Computed values

## half-Heusler ScPdSb, H_i center
DD-RSH-CAM results
charge-state transition level (-1/0) referenced to the VBM: 0.02 eV
charge-state transition level (-1/0) under the CBM: 0.29 eV

## beta-gallium oxide (C2/m, no. 12), Ti_Ga–N_O
PBE0 results
charge-state transition level (+1/+2) referenced to the VBM: 1.76 eV
charge-state transition level (0/+1) referenced to the VBM: 2.14 eV

## 4H-silicon carbide (P63mc, no. 186), P_C–F_C
HSE06 hybrid DFT results
remark: at or just beyond a band edge in HSE06
charge-state transition level (-1/0) referenced to the VBM: 3.20 eV
charge-state transition level (-1/0) under the CBM: -0.06 eV

## Y6SeO12 (R-3), La on Y's site
r²SCAN with HSE06 band edges results
remark: further charges may be stable
charge-state transition level (-4/0) referenced to the VBM: 2.68 eV
charge-state transition level (-4/0) under the CBM: 1.23 eV

## RbYO2 (R-3m, no. 166), C_O center
HSE06 hybrid DFT results
remark: further charges may be stable
charge-state transition level (0/+4) referenced to the VBM: 2.38 eV
charge-state transition level (0/+4) under the CBM: 2.78 eV
charge-state transition level (-1/0) referenced to the VBM: 3.49 eV
charge-state transition level (-1/0) under the CBM: 1.67 eV
charge-state transition level (-2/-1) referenced to the VBM: 4.20 eV
charge-state transition level (-2/-1) under the CBM: 0.96 eV

## Ruddlesden-Popper rubidium tetrachlorocadmate, Tm_Cd center
DD-RSH-CAM results
remark: further charges may be stable; 4f levels left out
charge-state transition level (0/+1) referenced to the VBM: 6.11 eV
charge-state transition level (0/+1) under the CBM: 0.87 eV

## Li2CN2 (I4/mmm), interstitial Li
DD-RSH-CAM results
remark: further charges may be stable
charge-state transition level (0/+1) referenced to the VBM: 5.64 eV
charge-state transition level (0/+1) under the CBM: 1.26 eV

## diamond cubic silicon, Pt_Si–As_Si
HSE06 hybrid DFT results
charge-state transition level (0/+1) referenced to the VBM: 0.60 eV
charge-state transition level (0/+1) under the CBM: 0.54 eV
charge-state transition level (-1/0) referenced to the VBM: 1.00 eV
charge-state transition level (-1/0) under the CBM: 0.14 eV

## ordered Hg0.25Cd0.75Te (I-42m, no. 121), Cd_i center
HSE06 hybrid DFT results
remark: further charges may be stable
charge-state transition level (+1/+2) referenced to the VBM: 1.12 eV
charge-state transition level (+1/+2) under the CBM: 0.03 eV
charge-state transition level (0/+1) referenced to the VBM: 1.15 eV
charge-state transition level (0/+1) under the CBM: 0.00 eV

## hexagonal gallium nitride, Mn_Ga center
r²SCAN with HSE06 band edges results
charge-state transition level (0/+1) referenced to the VBM: 1.35 eV
charge-state transition level (0/+1) under the CBM: 1.84 eV
charge-state transition level (-1/0) referenced to the VBM: 1.95 eV
charge-state transition level (-1/0) under the CBM: 1.24 eV
experiment: GaN (P63mc): defect level above the valence band = 1.8 eV (for Mn, acceptor ionization energy), defect level below the conduction band = 1.9 eV (film, for Mn, acceptor, optical threshold, approximate, optical absorption)

## baddeleyite titanium dioxide, Vac_Ti center
r²SCAN with HSE06 band edges results
remark: further charges may be stable
charge-state transition level (+1/+2) referenced to the VBM: 0.60 eV
charge-state transition level (+1/+2) under the CBM: 3.24 eV
charge-state transition level (0/+1) referenced to the VBM: 0.78 eV
charge-state transition level (0/+1) under the CBM: 3.06 eV
charge-state transition level (-4/0) referenced to the VBM: 1.59 eV
charge-state transition level (-4/0) under the CBM: 2.25 eV

## defect chalcopyrite HgAl2Se4 (I-4, no. 82), Mg_Al center, on the 2c site with fractional coordinates (0, 0.5, 0.25)
r²SCAN with HSE06 band edges results
charge-state transition level (-1/0) referenced to the VBM: 0.66 eV
charge-state transition level (-1/0) under the CBM: 1.75 eV

## ordered BeTe0.75Se0.25 (P-4m2, no. 115), I_Te center, 2f site at (0.5, 0.5, 0.26)
r²SCAN with HSE06 band edges results
charge-state transition level (-1/+1) referenced to the VBM: 2.29 eV
charge-state transition level (-1/+1) under the CBM: 0.34 eV

## MgGaF5 (C2221, no. 20), O_F center, position 4a, x/a = 0.66, y/b = 0, z/c = 0
r²SCAN with HSE06 band edges results
charge-state transition level (0/+1) referenced to the VBM: 1.80 eV
charge-state transition level (0/+1) under the CBM: 6.53 eV
charge-state transition level (-1/0) referenced to the VBM: 4.41 eV
charge-state transition level (-1/0) under the CBM: 3.93 eV

## Lu2Sn2O7 (Fd-3m), interstitial H
HSE06 hybrid DFT results
charge-state transition level (-1/+1) referenced to the VBM: 3.52 eV
charge-state transition level (-1/+1) under the CBM: 0.89 eV

## Si2N2O (Cmc21), P on Si's site next to P on Si's site
HSE06 hybrid DFT results
remark: some electrons of P_Si–P_Si(-4) may be the host's own; P_Si–P_Si(-4) may not be converged
charge-state transition level (-4/-2) referenced to the VBM: 6.29 eV
charge-state transition level (-4/-2) under the CBM: 0.31 eV

## β-sodium gallate, Na_Ga center
r²SCAN with HSE06 band edges results
charge-state transition level (-2/-1) referenced to the VBM: 3.44 eV
charge-state transition level (-2/-1) under the CBM: 1.22 eV

## BeZnSn2As4 (I-4), C on As's site
HSE06 hybrid DFT results
charge-state transition level (-1/0) referenced to the VBM: 0.03 eV
charge-state transition level (-1/0) under the CBM: 1.12 eV

## Mg2Si2As3P (C2, no. 5), O_As center, position 2a, x/a = 0, y/b = 0.7, z/c = 0
r²SCAN with HSE06 band edges results
charge-state transition level (0/+1) referenced to the VBM: 0.82 eV
charge-state transition level (0/+1) under the CBM: 1.02 eV
charge-state transition level (-1/0) referenced to the VBM: 1.06 eV
charge-state transition level (-1/0) under the CBM: 0.78 eV

## BaSbO(BO3) (Pnma, no. 62), Be_B center
r²SCAN with HSE06 band edges results
charge-state transition level (-1/0) referenced to the VBM: 1.59 eV
charge-state transition level (-1/0) under the CBM: 3.24 eV

## gamma-Y2Si2O7 (P21/c), P on Si's site
DD-RSH-CAM results
charge-state transition level (-1/+1) referenced to the VBM: 7.00 eV
charge-state transition level (-1/+1) under the CBM: 1.74 eV
charge-state transition level (-3/-1) referenced to the VBM: 8.09 eV
charge-state transition level (-3/-1) under the CBM: 0.65 eV

## zirconia (P42/nmc, no. 137), P_O center
HSE06 hybrid DFT results
remark: further charges may be stable
charge-state transition level (+1/+3) referenced to the VBM: 3.22 eV
charge-state transition level (+1/+3) under the CBM: 2.50 eV
charge-state transition level (-1/+1) referenced to the VBM: 3.74 eV
charge-state transition level (-1/+1) under the CBM: 1.98 eV

## high-pressure clinoenstatite (magnesium metasilicate) (C2/c, no. 15), Si_i center
DD-RSH-CAM results
charge-state transition level (+3/+4) referenced to the VBM: 4.04 eV
charge-state transition level (+3/+4) under the CBM: 4.95 eV
charge-state transition level (+2/+3) referenced to the VBM: 4.96 eV
charge-state transition level (+2/+3) under the CBM: 4.03 eV
charge-state transition level (0/+2) referenced to the VBM: 5.95 eV
charge-state transition level (0/+2) under the CBM: 3.04 eV

## AgCd2AlO4 (I-42m, no. 121), Cd_Al center
r²SCAN with HSE06 band edges results
charge-state transition level (-1/0) referenced to the VBM: 1.07 eV
charge-state transition level (-1/0) under the CBM: 0.29 eV